With hybrid DFT (HSE06), we obtain for BaNiHfS3 (P21/m, monoclinic) a computed band gap of 0.00 eV.

Calculations on Sr6Sb3O2 (I4/mmm, tetragonal) with r2SCAN+rVV10 yield a computed band gap of 0.00 eV.

Calculations on cubic CaSiO3 perovskite (Pm-3m) with GW (G₀W₀@r2SCAN) yield a computed band gap of 7.12 eV.

Calculations on ordered Cs0.5K0.5LiTe (P4mm, tetragonal) with hybrid DFT (HSE06) yield a computed band gap of 2.91 eV.

Calculations on ordered Hf0.5Zr0.5SiC2 (P3m1, trigonal) (+1.5% (0001) biaxial strain) with rev-vdW-DF2 yield a computed band gap of 0.93 eV.

Calculations on Mn2HTeBr (C2, monoclinic) with hybrid DFT (HSE06) yield a computed band gap of 2.38 eV.

With hybrid DFT (HSE06), we obtain for AgSbTe2 (Cmmm, orthorhombic) a computed band gap of 0.00 eV. As measured, AgSbTe2 (rocksalt, Fm-3m) has a band gap of 0.01 eV.

Calculations on FeCo2Rh (Pmm2, orthorhombic) with PBEsol+SOC (remark: not the ground state) yield a computed band gap of 0.00 eV.

Calculations on Cd2Re2O7 (Fd-3m) with r2SCAN+D4 yield a computed band gap of 0.00 eV. In experiments on Cd2Re2O7 (Fd-3m), the band gap is 0 eV (pyrochlore, a metal, no gap).

Calculations on Na2SrThS4 (P2/m, monoclinic) with hybrid DFT (HSE06) yield a computed band gap of 3.20 eV.

Calculations on a random alloy of MgxZn1−xTe (x = 0.5) (P63mc, hexagonal) with hybrid DFT (HSE06) yield a computed band gap of 2.68 eV.

Calculations on La2Ni3PtP4 (P-4m2, tetragonal) with hybrid DFT (HSE06) yield a computed band gap of 0.00 eV.